Simulation summary

formula; symmetry; theory; lattice thermal conductivity along the most conductive direction at 300 K (dispersion-corrected r2SCAN) [W/(m K)]
InSbS4; P2/m; r2SCAN+rVV10; 11.5